Calculated properties

Sr2PdPt4Si3 (space group P-4m2); r2SCAN meta-GGA; Pt–Si nearest-neighbor distance: 2.35 angstrom; Pd–Pt nearest-neighbor distance: 2.62 angstrom; Sr–Pt nearest-neighbor distance: 3.20 angstrom
Y<sub>2</sub>Ni (space group #12); r2SCAN meta-GGA; first-neighbor distance r(Ni–Ni): 2.72 angstrom; Y–Ni nearest-neighbor distance: 2.79 angstrom